First-principles data

trigonal antimony(III) iodide, Sn replacing Sb by r²SCAN+rVV10 with HSE06 band edges => number of unpaired spins in charge state +1 0.00, number of unpaired spins in charge state 0 1, number of unpaired spins in charge state -1 0.00
Pt5 Y2 Zn5 (Pmmm, orthorhombic) by r²SCAN => lightness (L*) 81, CIELAB a* (+ red, − green) -1, CIELAB b* 14, CIELAB chroma 14
Ag3 Cl2 F6 P1 (C2/m, monoclinic) by r²SCAN => calculated minimum vertical gap between the valence and conduction bands 2.61 eV
Cu1 Hg2 In1 Se4 (I-4, tetragonal), under biaxial strain of +1% in the (001) plane by HSE => calculated minimum direct energy gap 0.242 eV, elastic strain energy 1.092 meV/atom, direction-averaged in-plane stress σip (positive for tension) 0.623 GPa
Ba1 F12 V4 (I4/mmm, tetragonal) by r²SCAN+U => electric field gradient Vzz at Ba -2.49 ×10²¹ V/m², η of the EFG at Ba 0.00, Ba quadrupolar coupling constant CQ (absolute value) 14.2 MHz, highest pure quadrupole resonance frequency of barium 7.11 MHz, electric field gradient Vzz at V -4.39 ×10²¹ V/m², η of the EFG at V 0.02
NdOBr(001) on top of ZnGa2O4(100) by r²SCAN+rVV10 with HSE06 band edges (remark: 4f levels left out) => valence band offset Ev(NdOBr) − Ev(ZnGa2O4) 1.13 eV, conduction band offset Ec(NdOBr) − Ec(ZnGa2O4) 2.21 eV
Hg4CdSeTe4 (R3m), +2.4% shear strain between [11-20] and [0001] by r²SCAN => ⟨dNN⟩ 2.791 angstrom, min. Te–1NN distance 2.823 angstrom, largest Te–ligand distance in the first coordination shell 2.853 angstrom
Ni4 O12 P3 (I-42d, tetragonal), temperature: 300, grain: 20 by Boltzmann equation in PET-OMat, on a structure that the potential relaxed and DFT didn't (remark: without scattering by electrons or spins; metallic, and in good metals electrons carry most of the heat; the lattice part leaves out scattering by electrons, so may be too high) => κph,b (300 K, MLIP + BTE) 4.30 W m-1 K-1, lattice thermal conductivity along [001] at 300 K obtained by solving the BTE with MLIP force constants 2.97 W m-1 K-1, orientationally averaged lattice thermal conductivity κ_lat with grain-boundary scattering (d = 20 nm, T = 300 K, ML potential, BTE) 1.96 W m-1 K-1